Calculations on Mn4P6N12S (space group I-43m) with r2SCAN yield a quadrupole coupling size (S) of 0.263 MHz and a highest NQR line (S) of 0.131 MHz.
With r2SCAN, we obtain for SrCoIrP2 (space group I-4m2, #119) a quadrupole coupling size (Co) of 35.3 MHz, a highest NQR line (Co) of 7.57 MHz, a field gradient Vzz (P) of -2.22 ×10²¹ V/m² and a field gradient's asymmetry (P) of 0.42.
With r²SCAN+rVV10, we obtain for MnScSn2Te5 (space group Cmc21) a quadrupole coupling size (Sc) of 8.86 MHz and a highest NQR line (Sc) of 1.89 MHz.
Calculations on La2BiCuS5 (space group Pnma, #62) with r2SCAN yield a quadrupole coupling size (Cu) of 12.3 MHz and a highest NQR line (Cu) of 6.84 MHz.
With r2SCAN, we obtain for CaMg14Ti (space group P-6m2, #187) a quadrupole coupling size (Ti) of 5.71 MHz and a highest NQR line (Ti) of 1.22 MHz.
With r2SCAN, we obtain for CrMnGa (space group I4mm, #107) a quadrupole coupling size (Mn) of 7.59 MHz, a highest NQR line (Mn) of 2.28 MHz, a field gradient Vzz (Ga) of -2.26 ×10²¹ V/m², a field gradient's asymmetry (Ga) of 0.00, a quadrupole coupling size (Ga) of 9.36 MHz and a highest NQR line (Ga) of 4.68 MHz.
Calculations on CsTlThBr6 (space group P-31c, #163) with r²SCAN+rVV10 yield a quadrupole coupling size (Br) of 63.5 MHz and a highest NQR line (Br) of 33.3 MHz.
Calculations on Ti9InAl2 (space group P4/mmm, #123) with r2SCAN yield a quadrupole coupling size (Al) of 1.08 MHz and a highest NQR line (Al) of 0.325 MHz.
With r2SCAN, we obtain for VAu8Al2 (space group Cm) a quadrupole coupling size (Al) of 5.71 MHz and a highest NQR line (Al) of 1.65 MHz.
With r2SCAN, we obtain for ordered Mg0.5Zn0.5O (space group Pmc2_1, #26) a quadrupole coupling size (Zn) of 2.42 MHz and a highest NQR line (Zn) of 0.691 MHz.
With r2SCAN, we obtain for SrMgIn (space group Pnma, #62) a quadrupole coupling size (Mg) of 2.63 MHz, a highest NQR line (Mg) of 0.782 MHz, a field gradient Vzz (In) of 6.18 ×10²¹ V/m², a field gradient's asymmetry (In) of 0.50, a quadrupole coupling size (In) of 115 MHz and a highest NQR line (In) of 18.8 MHz.
With r2SCAN, we obtain for ZrPdCuAl (space group P6_3mc, #186) a quadrupole coupling size (Pd) of 0.927 MHz, a highest NQR line (Pd) of 0.278 MHz, a field gradient Vzz (Cu) of -0.12 ×10²¹ V/m², a field gradient's asymmetry (Cu) of 0.00, a quadrupole coupling size (Cu) of 0.623 MHz and a highest NQR line (Cu) of 0.312 MHz.
Calculations on Na2MnSiO4(CO3) (space group P2_1/m, #11) with r²SCAN+U yield a quadrupole coupling size (Mn) of 17.0 MHz, a highest NQR line (Mn) of 5.01 MHz, a field gradient Vzz (Si) of -1.01 ×10²¹ V/m², a field gradient's asymmetry (Si) of 0.33, a field gradient Vzz (C) of 2.81 ×10²¹ V/m² and a field gradient's asymmetry (C) of 0.45.
With r2SCAN, we obtain for LaNb(PO4)2(SO4) (space group Cc, #9) a quadrupole coupling size (Nb) of 65.6 MHz, a highest NQR line (Nb) of 10.8 MHz, a field gradient Vzz (S) of -3.01 ×10²¹ V/m², a field gradient's asymmetry (S) of 0.41, a quadrupole coupling size (S) of 5.05 MHz and a highest NQR line (S) of 2.60 MHz.
Calculations on C12H19NNiSi (space group P-1) with r²SCAN+rVV10 yield a quadrupole coupling size (Ni) of 37.5 MHz, a highest NQR line (Ni) of 18.9 MHz, a field gradient Vzz (Si) of 1.44 ×10²¹ V/m² and a field gradient's asymmetry (Si) of 0.07.
With r²SCAN+U, we obtain for ZnCr2GeO6 (space group R3) a quadrupole coupling size (Ge) of 11.9 MHz and a highest NQR line (Ge) of 1.99 MHz.
Calculations on HfRh3Al2 (space group P4/mmm, #123) with r2SCAN yield a quadrupole coupling size (Al) of 1.04 MHz and a highest NQR line (Al) of 0.313 MHz.
With r²SCAN+rVV10, we obtain for LiAcNI (space group R3m, #160) a quadrupole coupling size (I) of 153 MHz and a highest NQR line (I) of 45.9 MHz.
Calculations on Zr4CoSi (space group P4/mcc, #124) with r2SCAN yield a quadrupole coupling size (Co) of 35.5 MHz, a highest NQR line (Co) of 7.61 MHz, a field gradient Vzz (Si) of 4.77 ×10²¹ V/m² and a field gradient's asymmetry (Si) of 0.00.
Calculations on KNaPuBr6 (space group P-31c, #163) with r²SCAN+U yield a quadrupole coupling size (Na) of 0.323 MHz, a highest NQR line (Na) of 0.179 MHz, a field gradient Vzz (Br) of 13.8 ×10²¹ V/m², a field gradient's asymmetry (Br) of 0.40, a quadrupole coupling size (Br) of 103 MHz and a highest NQR line (Br) of 52.8 MHz.
Calculations on lithium superoxide (space group Immm, #71) with r2SCAN yield a quadrupole coupling size (O) of 13.8 MHz and a highest NQR line (O) of 3.73 MHz.
Calculations on Ca2Pd6Sb3 (space group P-62m, #189) with r2SCAN yield a quadrupole coupling size (Sb) of 34.5 MHz and a highest NQR line (Sb) of 10.1 MHz.
With r2SCAN, we obtain for V2Fe3Zn2 (space group Cmmm) a quadrupole coupling size (Zn) of 5.42 MHz and a highest NQR line (Zn) of 1.63 MHz.
Calculations on NaCaRuCl6 (space group P-31c, #163) with r²SCAN+rVV10 yield a quadrupole coupling size (Ca) of 1.37 MHz, a highest NQR line (Ca) of 0.293 MHz, a field gradient Vzz (Ru) of 17.9 ×10²¹ V/m², a field gradient's asymmetry (Ru) of 0.02, a quadrupole coupling size (Ru) of 199 MHz and a highest NQR line (Ru) of 59.8 MHz.
With r2SCAN, we obtain for KCeCu2P2 (space group P-3m1, #164) a quadrupole coupling size (Cu) of 55.3 MHz, a highest NQR line (Cu) of 27.6 MHz, a field gradient Vzz (P) of -1.78 ×10²¹ V/m² and a field gradient's asymmetry (P) of 0.00.
Calculations on KMgZnCl5 (space group C2/c) with r²SCAN+rVV10 yield a quadrupole coupling size (Mg) of 7.14 MHz, a highest NQR line (Mg) of 2.07 MHz, a field gradient Vzz (Zn) of -1.28 ×10²¹ V/m², a field gradient's asymmetry (Zn) of 0.84, a quadrupole coupling size (Zn) of 3.78 MHz and a highest NQR line (Zn) of 1.03 MHz.
Calculations on Fr4MnSb2Cl12 (space group R-3m, #166) with r²SCAN+U+rVV10 yield a quadrupole coupling size (Sb) of 116 MHz and a highest NQR line (Sb) of 34.7 MHz.
Calculations on La3Ir2CuIn3 (space group P-62m) with r2SCAN yield a quadrupole coupling size (Cu) of 3.71 MHz, a highest NQR line (Cu) of 1.86 MHz, a field gradient Vzz (In) of 1.93 ×10²¹ V/m², a field gradient's asymmetry (In) of 0.29, a quadrupole coupling size (In) of 36.0 MHz and a highest NQR line (In) of 5.96 MHz.
With r2SCAN, we obtain for Sr2MgWO6 (space group I4/m) a quadrupole coupling size (Mg) of 0.412 MHz, a highest NQR line (Mg) of 0.124 MHz, a field gradient Vzz (W) of 1.81 ×10²¹ V/m² and a field gradient's asymmetry (W) of 0.00.
With r²SCAN+rVV10, we obtain for KGdZnSe3 (space group Cmcm, #63) a quadrupole coupling size (Gd) of 234 MHz, a highest NQR line (Gd) of 118 MHz, a field gradient Vzz (Zn) of -3.81 ×10²¹ V/m², a field gradient's asymmetry (Zn) of 0.32, a quadrupole coupling size (Zn) of 11.3 MHz and a highest NQR line (Zn) of 3.31 MHz.
Calculations on NiPtSb (space group P2_1/m, #11) with r2SCAN yield a quadrupole coupling size (Sb) of 73.4 MHz and a highest NQR line (Sb) of 21.0 MHz.
With r2SCAN, we obtain for Mg8RuIn2 (space group Immm, #71) a quadrupole coupling size (In) of 120 MHz and a highest NQR line (In) of 19.6 MHz.